First-principles data

r²SCAN+U gives indium gallium chromium oxide (In₂GaCrO₆) (#146) a bulk-to-shear modulus ratio of 2.20, a P-wave velocity VP of 6.77 km/s, a shear sound velocity of 3.60 km/s, an average acoustic velocity of 4.02 km/s, a Debye temperature of 538 K and a minimal lattice thermal conductivity (k_min) of 1.6 W m⁻¹ K⁻¹.